{"compound": "YZn3P3", "space_group": "P6_3/mmc", "method": "SevenNet-0 (machine-learned potential)", "unit cell volume (14 atoms) [Å³]": 276.4, "volume per atom [Å³]": 19.74}
{"compound": "TiWRu2", "space_group": "P4/mmm", "method": "r2SCAN", "unit cell volume (4 atoms) [Å³]": 58.07}
{"compound": "LaV2Si2C", "space_group": "P4/mmm", "method": "r2SCAN", "unit cell volume [Å³]": 92.71, "number of formula units Z": 1}
{"compound": "Sr16Y7InTa8O48", "space_group": "I4/m", "method": "r2SCAN", "unit cell volume (Z = 2) [Å³]": 2248, "volume per atom [Å³]": 14.05}
{"compound": "LaTiNbGe2", "space_group": "I-4m2", "method": "r2SCAN", "unit cell volume (10 atoms) [Å³]": 207.7, "volume per atom [Å³]": 20.77}
{"compound": "BaIrSb2", "space_group": "Cmcm", "method": "r²SCAN+rVV10", "unit cell volume [Å³]": 432.6, "number of atoms in the cell": 16, "volume per atom [Å³]": 27.04}
{"compound": "ZnCd4S2Se3", "space_group": "R3m", "method": "PBEsol", "unit cell volume (hexagonal axes, 30 atoms) [Å³]": 766.7}
{"compound": "Rh3Cu6InSn2", "space_group": "C2/m", "method": "GAM", "unit cell volume (24 atoms) [Å³]": 360.2}